| crystal | space group | system | theory | remark | result |
|---|---|---|---|---|---|
| Ca3AsN(100) covered by NiAl(110) | - | - | r2SCAN+rVV10 | - | minimum distance across the interface d_min 1.92 angstrom; interface dipole (ID) 2.91 eV |
| BaTeO3 | P21/m | p-type carriers | HSE06 with spin–orbit coupling | - | S at carrier concentration 1e+18 cm⁻³ and T = 300 K 701 μV K⁻¹; S at carrier concentration 1e+19 cm⁻³ and T = 300 K 502 μV K⁻¹; S at carrier concentration 1e+20 cm⁻³ and T = 300 K 304 μV K⁻¹; S at carrier concentration 1e+21 cm⁻³ and T = 300 K 106 μV K⁻¹ |
| CuRuCo4Ni4 | P2/m | - | DFT-HSE06 | doubtful: the cell isn't fully relaxed | calculated electronic band gap 0.00 eV |
| TlAc3O6 | Cmc21 | - | DFT-r2SCAN | - | Tl–O nearest-neighbor distance 2.11 angstrom; Ac–O nearest-neighbor distance 2.46 angstrom |